Q: What does DFT-r2SCAN give for Pd₆CuAl₂ (space group Fmmm)?
A: The energy above hull is 0.0 meV/atom, the cohesive energy is 4.58 eV/atom, the states at Fermi level is 0.30 per eV per atom, the unenhanced Sommerfeld coefficient is 6.39 mJ/(mol K²) and the density is 9.89 g/cm³.

Task: estimate the DFT-r2SCAN result for HfTi₄N (space group C2/c).
Answer: energy above hull 50 meV/atom, cohesive energy 5.68 eV/atom, states at Fermi level 0.60 per eV per atom, unenhanced Sommerfeld coefficient 8.46 mJ/(mol K²), density 6.72 g/cm³ and formation energy with spin-orbit coupling -0.697 eV/atom

Q: What does DFT-r2SCAN give for Sc₃Ir (space group Cmcm)?
A: The energy above hull is 73 meV/atom, the cohesive energy is 5.43 eV/atom, the states at Fermi level is 0.96 per eV per atom, the unenhanced Sommerfeld coefficient is 9.08 mJ/(mol K²), the density is 6.37 g/cm³ and the formation energy with spin-orbit coupling is -0.622 eV/atom.

Q: What does DFT-r2SCAN give for V6MnNi (space group Pm-3)?
A: The energy above hull is 21 meV/atom, the cohesive energy is 4.61 eV/atom, the states at Fermi level is 0.88 per eV per atom, the unenhanced Sommerfeld coefficient is 16.56 mJ/(mol K²) and the density is 6.87 g/cm³.